DFT results

At the r²SCAN+rVV10 level, Na₃IBr₂ (Immm, #71) shows a hole effective mass along a of 0.45 m_e and a hole effective mass along the b axis of 6.9 m_e.
According to DFT-r2SCAN, calcium hydrogen difluoride (Ca(HF₂)₂) (Fddd, #70) has a hole effective mass along the b axis of 4.2 m_e, a hole effective mass along a of 7.0 m_e and a hole effective mass along c of 12 m_e.
At the DFT-r2SCAN level, PdRhGeO₆ (P4₂nm, #102) shows a m_h* (ab plane) of 1.9 m_e and a hole effective mass along c of 2.6 m_e.
At the DFT-r2SCAN level, Ba₄SrSn₅O₁₅ (R-3m, #166) shows a m_h* (ab plane) of 2.1 m_e and a hole effective mass along c of 2.2 m_e.